| Crystal | Theory | E_sol(Cu) [eV] | Cu migration barrier [eV] |
|---|---|---|---|
| 2 nm thick TiN with Σ5(210) grain boundaries decorated with both Sc and C | DFT (PBE) | 0.844 | 0.853 |